DFT results

## Zr3Ru3Ir3Al2In (Imm2)
MACE-MPA-0 (machine-learned potential) results
unit cell volume: 389.1 Å³
number of formula units Z: 2

## Co9FeO20 (P-1)
r2SCAN+U+rVV10 results
unit cell volume (30 atoms): 299.7 Å³